Calculated properties

crystal, space group, system, method, remark, a-axis lattice thermal conductivity of a single 100 nm grain [W m-1 K-1], κL ∥ b (within one 100 nm grain) [W m-1 K-1], κL along c in a single 100 nm grain [W m-1 K-1]
calcium manganese oxide (CaMnO₃), "R3̄, #148", temperature: 300 K, r²SCAN+U, -, 6.8, 6.8, 4.9
magnesium zinc fluoride (Mg₂ZnF₆), "Pnnm, #58", temperature: 300 K, DFT-r2SCAN, -, 3.3, 6.2, 5.3
ruthenium phosphide (RuP₃), "P1̄, #2", temperature: 300 K, DFT-r2SCAN, -, 15, 14, 13
NaMgH3, Pnma, at 300 K, DFT-r2SCAN, -, 4.3, 4.2, 3.9
BaMgAsF, P4/nmm, at 600 K, DFT-r2SCAN, -, 2.5, 2.5, 0.77
copper chromium hafnium selenide (Cu₂Cr₃HfSe₈), "R3̄m, #166", temperature: 600 K, DFT-r2SCAN, "metallic, and in good metals electrons carry most of the heat; the lattice part leaves out scattering by electrons, so may be too high", 1.6, 1.6, 1.3
rubidium samarium selenide (RbSmSe₂), "R3̄m, #166", temperature: 300 K, r²SCAN+rVV10, -, 3.0, 3.0, 1.5
barium strontium antimonide (Ba₈SrSb₆), "R3̄, #148", temperature: 600 K, r²SCAN+rVV10, -, 0.46, 0.46, 0.42